First-principles data

Q: What does DFT (r2SCAN) give for orthorhombic LiScS2 (lithium scandium sulfide) (Pmmn)?
A: The r2SCAN high-frequency relative permittivity is 6.37.

Q: What does r2SCAN+rVV10 give for matlockite-type PbIF?
A: The electron eff. mass (ab plane) is 0.32 m_0 and the m_e*[001] is 0.62 m_0.

Q: What does r2SCAN+SOC give for tetragonal ZnP4 (zinc phosphide) (P41212) (remark: The undoped crystal's own electrons and holes change the coefficient by 10 μV/K or more up to 10¹⁸ per cm³ at 900 K, and the second set's often at heavier doping and lower temperature too. Those values hang on the gap, and on giving electrons and holes the same relaxation time. r2SCAN usually makes a gap too narrow. HSE06 gives these bands a gap of 1.55 eV)?
A: The S (undoped, τ ∝ 1/DOS, 600 K) is -196 μV/K and the S (undoped, τ ∝ 1/DOS, 900 K) is -156 μV/K.

Q: What does DFT (r2SCAN) give for cubic Cs3(NH3)4F3 (I-43d)?
A: The conduction-band effective mass is 0.45 m_0.

Task: estimate the DD-RSH-CAM result for Si incorporated on the Ga sublattice in tetragonal ZnGa2S4 (zinc gallium sulfide) (P-42m) (remark: further charges may be stable).
Answer: (+1/−1) defect level above the top of the valence band 3.63 eV and (+1/−1) defect level below the bottom of the conduction band 0.12 eV

Q: What does hybrid DFT (HSE06) give for tetragonal AuAlSe2 (gold aluminum selenide) (I-42d)?
A: The min[E_CB2(k) − E_CB1(k)] for k near the CBM (HSE06, up to 5 eV) is 1.66 eV.

Task: estimate the DFT (r2SCAN) result for trigonal intermetallic HfCo8Zn3 (P3m1).
Answer: plasma frequency 3.93 eV, rms Fermi velocity ⟨v_F²⟩^(1/2) 2.98 ×10⁵ m/s, ρ_0 × λ 11.6 ×10⁻¹⁶ Ω m², minimum plasma energy ħω_p 3.79 eV, max. plasma freq. 4.21 eV and ρλ along the most favorable axis 11.1 ×10⁻¹⁶ Ω m²

Task: estimate the DFT (r2SCAN) result for monoclinic Mg2AlSi (magnesium aluminum silicide) (P21/m).
Answer: absorptive part ε_2 of the interband dielectric function averaged from 800 to 2500 nm 32

Task: estimate the DFT (r2SCAN) result for monoclinic Sc6AuP2Se3 (C2/m).
Answer: reflectance (λ = 450 nm) 30 %, reflectance (λ = 550 nm) 27 %, reflectance (λ = 633 nm) 32 % and reflectance (λ = 650 nm) 34 %

Q: What does r2SCAN+D3(BJ) give for a two-dimensional (2D) nanosheet of alpha-ZrNCl (thickness of 3 layers)?
A: The energy of cleavage is 0.25 J/m2.

Q: What does DFT (r2SCAN) give for Na2Ti2Bi2O (I4/mmm)?
A: The V_zz(Na) is 0.22 ×10²¹ V/m², the sodium electric field gradient (EFG) asymmetry parameter is 0.20, the Na quadrupolar coupling magnitude is 0.543 MHz, the Na NQR frequency ν_NQR (highest line) is 0.273 MHz, the V_zz(Ti) is 4.58 ×10²¹ V/m² and the titanium electric field gradient (EFG) asymmetry parameter is 0.29.

Q: What does DFT (r2SCAN) give for tetragonal intermetallic La5Ir4Sn10 (P4/mbm)?
A: The occupation n_5s per Sn atom is 1.4, the normalized first moment of the occupied Sn 5s projected density of states about E_F is -7.51 eV, the occupation n_5p per Sn atom is 2.6 and the normalized first moment of the occupied Sn 5p projected density of states about E_F is -2.77 eV.

Task: estimate the r2SCAN+rVV10 result for trigonal HgBiAs (mercury bismuth arsenide) (P3m1).
Answer: shear modulus μ 14 GPa and E 36 GPa

Task: estimate the DFT (r2SCAN) result for orthorhombic intermetallic CaMgPtGa (Amm2).
Answer: plasma frequency 3.99 eV, rms Fermi velocity ⟨v_F²⟩^(1/2) 5.90 ×10⁵ m/s, ρ_0 × λ 19.0 ×10⁻¹⁶ Ω m², minimum plasma energy ħω_p 3.14 eV, max. plasma freq. 5.02 eV and ρλ along the most favorable axis 11.7 ×10⁻¹⁶ Ω m²

Task: estimate the DFT (r2SCAN) result for Gd incorporated on the Y site in melt-quenched amorphous Y0.4O0.6 (averaged over sites, E_F − E_v = 0, μ(Gd) = E(hcp Gd) and μ(Y) = E(hcp Y) per atom) (remark: the same calculation in HSE06 failed its lab check; a learned potential made the glass).
Answer: defect formation energy (q = +1) 0.37 eV, defect formation energy (q = 0) 0.34 eV and defect formation energy (q = -1) 4.34 eV

Q: What does PET-OMat-S (machine-learned potential) give for monoclinic HfVSi2O7 (C2) (external pressure of 3 GPa)?
A: The lowest zone-center optical phonon frequency (negative if imaginary) is 131.3 cm^-1.